DFT results

BPt₄Y (space group P6/mmm) / r2SCAN / E_above_hull 59 meV atom⁻¹ / cohesive energy 6.35 eV atom⁻¹ / total density of states (TDOS) at EF 0.31 per eV per atom / bare linear specific-heat coefficient γb 4.32 mJ/(mol K²) / density ρ 15.12 g/cc / formation energy E_f calculated with spin–orbit coupling (SOC) -0.812 eV atom⁻¹
Fe₁₀LaY (space group Pmmm) / r2SCAN / E_above_hull 74 meV atom⁻¹ / cohesive energy 4.49 eV atom⁻¹ / total density of states (TDOS) at EF 0.77 per eV per atom / bare linear specific-heat coefficient γb 21.8 mJ/(mol K²) / density ρ 7.04 g/cc
CN₂Ta₂V (space group Cm) / PBEsol+DMFT / Sommerfeld constant 8.910 mJ/(mol K²)
O₈Sn₃Zr (space group Immm) / r2SCAN / average linear thermal expansion coefficient at 300 K 3.135 ppm/°C / mode-averaged Grüneisen parameter at T = 300 K 0.766 / isobaric heat capacity at 300 K 225.0 J/(mol K) / 298.15 K entropy 213.0 J/(mol K)
AlFeMnW (space group F4̄3m) / PBEsol+DMFT / Sommerfeld constant 1.448 mJ/(mol K²)
Mo₄S₄Se₆V (space group P3m1) / PBEsol+DMFT / Sommerfeld constant 19.89 mJ/(mol K²)
Ba₂BiEu₂OSb (space group I4mm) / r²SCAN+rVV10 / E_above_hull 0.0 meV atom⁻¹ / cohesive energy 4.33 eV atom⁻¹ / total density of states (TDOS) at EF 0.08 per eV per atom / bare linear specific-heat coefficient γb 1.33 mJ/(mol K²) / density ρ 6.85 g/cc / formation energy E_f calculated with spin–orbit coupling (SOC) -1.837 eV atom⁻¹
Ti₃W (space group P2₁/m) / r2SCAN / E_above_hull 69 meV atom⁻¹ / cohesive energy 5.46 eV atom⁻¹ / total density of states (TDOS) at EF 1.42 per eV per atom / bare linear specific-heat coefficient γb 13.44 mJ/(mol K²) / density ρ 8.09 g/cc / formation energy E_f calculated with spin–orbit coupling (SOC) 0.050 eV atom⁻¹
CoFe₃Hf₄ (space group Pmmm) / PBEsol+DMFT / Sommerfeld constant 22.984 mJ/(mol K²)
CGeY₃ (space group Pnma) / r2SCAN / E_above_hull 14 meV atom⁻¹ / cohesive energy 5.47 eV atom⁻¹ / total density of states (TDOS) at EF 0.45 per eV per atom / bare linear specific-heat coefficient γb 5.35 mJ/(mol K²) / density ρ 5.22 g/cc
LaNbP2 (space group R-3m), on the lattice of LaHfP2 / PBEsol+DMFT / Sommerfeld constant 4.496 mJ/(mol K²)
In₅LaPd (space group P4/mmm) / r2SCAN / E_above_hull 0.0 meV atom⁻¹ / cohesive energy 3.43 eV atom⁻¹ / total density of states (TDOS) at EF 0.41 per eV per atom / bare linear specific-heat coefficient γb 6.86 mJ/(mol K²) / density ρ 7.87 g/cc
CoNiPd (space group C2/m) / PBEsol+DMFT / Sommerfeld constant 87.33 mJ/(mol K²)
Ac₃CoCu₂O₉ (space group P3̄m1) / r²SCAN+U / E_above_hull 19 meV atom⁻¹ / total density of states (TDOS) at EF 0.05 per eV per atom / bare linear specific-heat coefficient γb 2.0 mJ/(mol K²) / density ρ 9.32 g/cc / formation energy E_f calculated with spin–orbit coupling (SOC) -2.403 eV atom⁻¹
CsRbVS3 (space group C2/m) / r²SCAN+rVV10 / vibrational contribution to the entropy at 50 K 43.2 J/(mol K) / vibrational contribution to the entropy at 100 K 98.4 J/(mol K) / vibrational contribution to the entropy at 200 K 175.8 J/(mol K) / vibrational contribution to the entropy at 298 K 228.0 J/(mol K) / vibrational contribution to the entropy at 600 K 327.6 J/(mol K) / vibrational contribution to the entropy at 1000 K 402.6 J/(mol K)
AuK₂ (space group I4/mcm) / r2SCAN / E_above_hull 37 meV atom⁻¹ / cohesive energy 1.91 eV atom⁻¹ / total density of states (TDOS) at EF 0.41 per eV per atom / bare linear specific-heat coefficient γb 2.94 mJ/(mol K²) / density ρ 3.77 g/cc / formation energy E_f calculated with spin–orbit coupling (SOC) -0.174 eV atom⁻¹
Ba₄Si₃Zn (space group Pmm2) / r2SCAN / E_above_hull 50 meV atom⁻¹ / cohesive energy 3.38 eV atom⁻¹ / total density of states (TDOS) at EF 0.28 per eV per atom / bare linear specific-heat coefficient γb 5.20 mJ/(mol K²) / density ρ 4.40 g/cc
AuMg₄PtRh₂ (space group R3̄m) / PBEsol+DMFT / Sommerfeld constant 2.872 mJ/(mol K²)
amorphous Co61P21Ta18 / r2SCAN (remark: a learned potential made the glass) / vibrational entropy S_vib at 300 K 3.45 k_B per atom / zero-point energy (ZPE) 39.9 meV atom⁻¹
Ca3Rh4Si4 (space group I-43m) / r2SCAN / E_above_hull 13 meV atom⁻¹ / cohesive energy 5.20 eV atom⁻¹ / total density of states (TDOS) at EF 0.36 per eV per atom / bare linear specific-heat coefficient γb 9.3 mJ/(mol K²) / density ρ 5.27 g/cc
MgVRhIr (space group P4mm) / r2SCAN / E_above_hull 35 meV atom⁻¹ / cohesive energy 5.26 eV atom⁻¹ / total density of states (TDOS) at EF 0.60 per eV per atom / bare linear specific-heat coefficient γb 5.60 mJ/(mol K²) / density ρ 10.74 g/cc / formation energy E_f calculated with spin–orbit coupling (SOC) -0.519 eV atom⁻¹
Cu₂HgS₂Se₂Sn (space group Fmm2) / r2SCAN / vibrational contribution to the entropy at 50 K 56.0 J/(mol K) / vibrational contribution to the entropy at 100 K 128.8 J/(mol K) / vibrational contribution to the entropy at 200 K 237.6 J/(mol K) / vibrational contribution to the entropy at 298 K 311.2 J/(mol K) / vibrational contribution to the entropy at 600 K 446.4 J/(mol K) / vibrational contribution to the entropy at 1000 K 547.2 J/(mol K)
Y5P4Se (space group C2/m) / r2SCAN / E_above_hull 0.0 meV atom⁻¹ / cohesive energy 5.64 eV atom⁻¹ / total density of states (TDOS) at EF 0.18 per eV per atom / bare linear specific-heat coefficient γb 4.3 mJ/(mol K²) / density ρ 4.66 g/cc
Ca4Pd3Sb8 (space group P-4m2) / r²SCAN+rVV10 / E_above_hull 78 meV atom⁻¹ / cohesive energy 3.67 eV atom⁻¹ / total density of states (TDOS) at EF 0.51 per eV per atom / bare linear specific-heat coefficient γb 17.8 mJ/(mol K²) / density ρ 6.29 g/cc / formation energy E_f calculated with spin–orbit coupling (SOC) -0.702 eV atom⁻¹
Ag₂AuBa₃ (space group Cmmm) / r2SCAN / E_above_hull 35 meV atom⁻¹ / cohesive energy 2.95 eV atom⁻¹ / total density of states (TDOS) at EF 0.92 per eV per atom / bare linear specific-heat coefficient γb 12.96 mJ/(mol K²) / density ρ 6.88 g/cc / formation energy E_f calculated with spin–orbit coupling (SOC) -0.405 eV atom⁻¹
MoSi2-type Ti2Zn (space group I4/mmm) / r2SCAN / heat capacity Cv at 50 K 16.5 J/(mol K) / heat capacity Cv at 100 K 42.9 J/(mol K) / heat capacity Cv at 200 K 63.6 J/(mol K) / heat capacity Cv at 298 K 69.6 J/(mol K) / heat capacity Cv at 600 K 73.5 J/(mol K) / heat capacity Cv at 1000 K 74.4 J/(mol K)
Ga₂Y₃Zn₃ (space group Cmcm) / r2SCAN / E_above_hull 44 meV atom⁻¹ / cohesive energy 3.38 eV atom⁻¹ / total density of states (TDOS) at EF 0.41 per eV per atom / bare linear specific-heat coefficient γb 7.68 mJ/(mol K²) / density ρ 6.03 g/cc
Fe₃Ni₂O₂₄P₆Sn (space group R3) / r²SCAN+U / E_above_hull 46 meV atom⁻¹ / total density of states (TDOS) at EF 0.27 per eV per atom / bare linear specific-heat coefficient γb 22.7 mJ/(mol K²) / density ρ 3.71 g/cc / formation energy E_f calculated with spin–orbit coupling (SOC) -2.103 eV atom⁻¹
Se₅Te (space group C2) / r²SCAN+rVV10 / vibrational contribution to the entropy at 50 K 48.0 J/(mol K) / vibrational contribution to the entropy at 100 K 111.6 J/(mol K) / vibrational contribution to the entropy at 200 K 199.8 J/(mol K) / vibrational contribution to the entropy at 298 K 256.2 J/(mol K) / vibrational contribution to the entropy at 600 K 358.8 J/(mol K) / vibrational contribution to the entropy at 1000 K 435.0 J/(mol K)
Ce2SbO2 (space group I4/mmm) / r2SCAN / E_above_hull 0.0 meV atom⁻¹ / cohesive energy 6.16 eV atom⁻¹ / total density of states (TDOS) at EF 1.35 per eV per atom / bare linear specific-heat coefficient γb 15.95 mJ/(mol K²) / density ρ 6.92 g/cc / formation energy E_f calculated with spin–orbit coupling (SOC) -2.931 eV atom⁻¹
CFe₂RuZn (space group P4/mmm), at 15 GPa / PBEsol+DMFT / Sommerfeld constant 62.75 mJ/(mol K²)
CTi (space group P6₃/mmc) / r²SCAN, harmonic / first phonon band gap edge ratio from r2SCAN (upper/lower, 1 when there is no gap) 1 / zero-point energy (ZPE) calculated with r2SCAN 77.6 meV atom⁻¹ / r2SCAN vibrational entropy at 298 K 27.4 J/(mol K) / r2SCAN harmonic volumetric specific heat at 298 K 2.82 MJ/(m³·K); vs experiment: CTi (Fm-3m): standard entropy = 24.2 J/(mol K) (298 K)